Computed values

Formula & Space group & System & Functional & Remark & Result & lab value \\
\hline
Ta3TeI3Br4 & P3m1, #156 & - & r2SCAN+rVV10 & - & calculated band gap 0.89 eV & - \\
Mo3S4 & P-1 & (010) surface, ending in S over S, 2 Mo and 2 Mo and, on the other side, ending in S over S, 2 Mo and S & DFT-r2SCAN & - & mean surface energy 1.18 J/m²; mean tensile surface stress averaged over directions 0.9 N/m & - \\
SrGeTeO6 & P312, #149 & Sb-for-Te substitution (SbTe), growth conditions giving the lowest defect formation energy & r2SCAN with HSE06 band edges & further charges may be stable & formation energy with Fermi level in mid gap 0.98 eV & - \\
Mg4Ba2Ge3Si & P-4m2, #115 & - & DFT-r2SCAN & - & electrons per atom (filled shells, Ba 5p) 6.0; band centre from the Fermi level (filled shells, Ba 5p) -13.46 eV; electrons per atom (filled shells, Ge 4s) 1.7; band centre from the Fermi level (filled shells, Ge 4s) -7.97 eV; electrons per atom (filled shells, Ge 4p) 4.1; band centre from the Fermi level (filled shells, Ge 4p) -1.71 eV & - \\
Ga4RhNiY2 & Amm2, #38 & - & DFT-r2SCAN & - & bulk modulus 102 GPa & - \\
OsAl2 & I4/mmm & - & HSE06+SOC & - & undoped Seebeck coefficient (600 K) 421 μV/K; undoped Seebeck coefficient (900 K) 286 μV/K & - \\
Be3ZnSe4 & P-43m, #215 & neutral vacancy on the Be sublattice (VBe), under beryllium-rich conditions & DFT-r2SCAN & - & formation energy 3.81 eV & - \\
TiNiSn(110) [F-43m] grown on Sb2Se3(100) [Pnma] & - & - & r2SCAN+rVV10 & - & work of separation 1.74 J/m²; shortest distance across 2.29 Å; interface dipole -0.38 eV & - \\
MoRb2CsF6 & P21/c, #14 & - & r2SCAN+U & - & magnetisation 0.17 T & - \\
Ra2NH & P-3m1, #164 & - & r2SCAN+rVV10 & - & electron mass (in the ab plane) 0.27 m_e; electron mass (along c) 0.23 m_e & - \\
amorphous Al68La32 oxide & - & - & r2SCAN+rVV10 & a learned potential made the glass & density 4.370 g/cm³; Young's modulus 94.615 GPa; mean coordination of the cations 5.138; mean bond length 2.103 Å; formation energy -3.392 eV/atom & - \\
CoTi2O10P2 & P21/c, #14 & (10-1) slab, top layer O, then O, O, half a plane of P, O, O and Ti, from the bulk band edges & r2SCAN+U & - & surface electron affinity 5.81 eV & - \\
SnZn2SiAs4 & I-4, #82 & Zn-on-Sn antisite (ZnSn), growth conditions giving the lowest defect formation energy & r2SCAN with HSE06 band edges & further charges may be stable & formation energy with Fermi level in mid gap 0.19 eV & - \\
Al3Co2Ni & I4/mmm, #139 & - & DFT-r2SCAN & - & volume 11.6 Å³/atom & - \\
NdHg(110) [Pm-3m] grown on ScAl3(100) [Pm-3m] & - & - & r2SCAN+rVV10 & - & work of separation 2.19 J/m²; shortest distance across 2.76 Å; contact potential -0.90 eV & - \\
Lu2Se & P63/mmc, #194 & - & DFT-r2SCAN & - & formation energy -1.18 eV/atom & - \\
InCdPSe & R3m, #160 & - & DFT-r2SCAN & signs depend on the cell's orientation & second-harmonic coefficient (d33) 72.1 pm/V; second-harmonic coefficient (d22) -48.0 pm/V; second-harmonic coefficient (d31) -31.6 pm/V & - \\
InMnZnS4 & Imma, #74 & - & DFT-r2SCAN & - & mean phonon frequency (Zn) 136 cm-1; mean phonon frequency (Mn) 180 cm-1; mean phonon frequency (In) 119 cm-1; mean phonon frequency (S) 236 cm-1 & - \\
NaGeIO6 & P312, #149 & - & DFT-r2SCAN & - & formation energy -1.13 eV/atom & - \\
cubic AlAs & - & - & DFT-r2SCAN & - & density 3.70 g/cm³; energy above competing phases -631 meV/atom & density = 3.7 g/cm³ (zincblende, 298 K) \\
CsNa2Be6B5O15 & C2, #5 & - & DFT-r2SCAN & - & energy above hull 7 meV/atom; cohesive energy 6.13 eV/atom; density 2.70 g/cm³ & - \\
Co4Fe3 & I4/mmm, #139 & - & DFT-PBEsol & - & resistivity at 300 K 2.4 μΩ cm & - \\
ZnBaF4 & I41/a, #88 & - & DFT-r2SCAN & - & electron density of states mass 0.56 m_e; effective density of conduction states at 300 K 1.1e+19 per cm³; distance to the next conduction band 2.31 eV; hole mass 6.4 m_e; hole density of states mass 6.8 m_e; effective density of valence states at 300 K 4.4e+20 per cm³ & - \\
L12 Zn3Ti & Pm-3m, #221 & - & DFT-r2SCAN & - & mean on site force constant (Ti) 154 N/m; mean on site force constant (Zn) 83 N/m & - \\
CsNa2TaSe3O & Cm & - & DFT-HSE06 & - & calculated smallest direct gap 3.417 eV & - \\
Fm-3m NbN(100) on Pm-3m LaAlO3(110) & - & - & r2SCAN+rVV10 with HSE06 band edges & this method failed a lab check: a barrier's change between two metals on one substrate & electron barrier 0.700 eV; hole barrier 4.17 eV & - \\
AlCsSbH & R3m, #160 & - & r2SCAN+rVV10 & - & energy above hull 0.0 meV/atom; cohesive energy 2.88 eV/atom; density 4.06 g/cm³; formation energy with spin-orbit coupling -0.467 eV/atom & - \\
Ga2CoMn & P4/mmm, #123 & - & DFT-r2SCAN & - & resistivity times mean free path along worst axis 39.3 ×10⁻¹⁶ Ω m² & - \\
Sr2Au4Ga3Ge & P-4m2 & - & DFT-r2SCAN & - & states at the Fermi level 0.38 per eV per atom & - \\
PbF2 & Fm-3m, #225 & - & BEEF-vdW & - & bulk modulus 61 GPa & bulk modulus = 61 GPa (fluorite) \\
LiErP4O12 & C2/c & at 300 K & DFT-r2SCAN & - & lattice thermal conductivity (a) 2.9 W/(m K); lattice thermal conductivity (b) 2.4 W/(m K); lattice thermal conductivity (c) 2.4 W/(m K) & - \\
KTlZrTe3 & P21/m & - & r2SCAN+rVV10 & - & electrons per atom (filled shells, Te 5s) 1.8; band centre from the valence band top (filled shells, Te 5s) -10.85 eV; electrons per atom (filled shells, Te 5p) 4.6; band centre from the valence band top (filled shells, Te 5p) -2.33 eV & - \\